Simulation summary

[r2SCAN+U] ErCrTeO6 [P-31c]: stiffness matrix element C11 = 317 GPa, stiffness matrix element C12 = 136 GPa, stiffness matrix element C13 = 113 GPa, stiffness matrix element C33 = 208 GPa, stiffness matrix element C44 = 96.8 GPa, stiffness matrix element C15 = 22.6 GPa
[MACE-MPA-0 (machine-learned potential)] RhCu2 [Cmcm] (remark: without LO-TO splitting): highest phonon wavenumber at q = 0 (without LO–TO splitting) = 219 cm^-1
[DFT (r2SCAN)] Ir₂CuAl₄ [R3̄m]: shear modulus μ = 78.4 GPa, Young's modulus E = 205 GPa, Poisson's ratio = 0.30, crystallographic density Dx = 9.03 g/cm^3, bulk modulus (K) = 173 GPa, AU = 0.16
[CHGNet 0.3.0 (machine-learned potential)] Ti4Co7Ni [P2/m], at 5 GPa: frequency of the lowest Γ-point optical mode (negative values denote imaginary frequencies) = -110.0 cm^-1
[r2SCAN+rVV10] Na₃P(0001)/SrCO₃(100): work of separation W_sep = 0.81 J/m2, shortest interatomic distance across the interface = 2.21 Å, potential step due to the interface dipole = -0.86 eV
[vdW-DF-C09] CoAgPtNiAl₄ [Pmmm]: magnetization M = 0.04 μB/atom
[DFT (r2SCAN)] TiFeIrSn [F4̄3m]: real part of the dielectric function at 633 nm = 7.8, imaginary part of the dielectric function at 633 nm = 20
[DFT (r2SCAN)] Mg₄MnSe₅ [C2/m]: magnetization M = 0.00 μB/atom